DFT results

formula; space group; method; result
Na2CaSnSTe3; No. 8; GGA-PBEsol; "arithmetic mean of the Voigt and Reuss shear moduli 3.59 GPa; Young's modulus (Voigt–Reuss–Hill average) 9.91 GPa; isotropic Poisson ratio (VRH) 0.381; isotropic aggregate VP 2.290 km/s; polycrystalline transverse sound velocity 1.005 km/s"
Al4P2AsSb; No. 160; GGA-PBEsol; "arithmetic mean of the Voigt and Reuss shear moduli 38.37 GPa; Young's modulus (Voigt–Reuss–Hill average) 97.74 GPa; C11 129.9 GPa; C12 45.42 GPa; C13 38.69 GPa; C33 142.8 GPa"
TaMoCo5Pt; No. 5; PET-OMat-S (machine-learned potential); "arithmetic mean of the Voigt and Reuss shear moduli 119.9 GPa; Young's modulus (Voigt–Reuss–Hill average) 307.1 GPa; highest Γ-point phonon frequency of the simulation cell 279.9 cm^-1; relative energy vs. Amm2 ordering -0.133 meV atom⁻¹; isotropic Poisson ratio (VRH) 0.281; isotropic aggregate VP 5.550 km/s"
As4Se3 (tetraarsenic triselenide); No. 166; vdW-DF3-opt1; "arithmetic mean of the Voigt and Reuss shear moduli 32.88 GPa; Young's modulus (Voigt–Reuss–Hill average) 81.37 GPa; C11 124.0 GPa; C12 33.68 GPa; C13 34.99 GPa; C33 51.59 GPa"